First-principles data

NiPt3 in I4/mmm
functional: DFT (r2SCAN)
density of states at the Fermi level with spin-orbit coupling: 1.35 per eV per atom
spin-orbit-corrected cohesive energy E_coh: 5.06 eV atom⁻¹

Hf3Mn in #71
functional: DFT (r2SCAN)
density of states at the Fermi level with spin-orbit coupling: 0.49 per eV per atom
spin-orbit-corrected cohesive energy E_coh: 5.31 eV atom⁻¹

AcTcPO in #129
functional: DFT (r2SCAN)
density of states at the Fermi level with spin-orbit coupling: 0.50 per eV per atom

Ta2Nb10Sn3As in Pmmm
functional: DFT (r2SCAN)
density of states at the Fermi level with spin-orbit coupling: 1.15 per eV per atom

SrMgPtAg in #160
functional: DFT (r2SCAN)
density of states at the Fermi level with spin-orbit coupling: 0.34 per eV per atom

Cu2ScTe3 in #11
functional: r2SCAN+rVV10
density of states at the Fermi level with spin-orbit coupling: 0.33 per eV per atom

La4Pd12Pt in Im-3m
functional: DFT (r2SCAN)
density of states at the Fermi level with spin-orbit coupling: 0.20 per eV per atom

BaIrPd2Ga4 in #166
functional: DFT (r2SCAN)
density of states at the Fermi level with spin-orbit coupling: 0.45 per eV per atom

La8Ir3Au3N in R-3m
functional: DFT (r2SCAN)
density of states at the Fermi level with spin-orbit coupling: 0.54 per eV per atom

EuIn2Pb in #123
functional: DFT (r2SCAN)
density of states at the Fermi level with spin-orbit coupling: 0.61 per eV per atom

Hf2GeN in #194
functional: DFT (r2SCAN)
density of states at the Fermi level with spin-orbit coupling: 0.34 per eV per atom

Y3Mg2Au3In in #38
functional: DFT (r2SCAN)
density of states at the Fermi level with spin-orbit coupling: 0.59 per eV per atom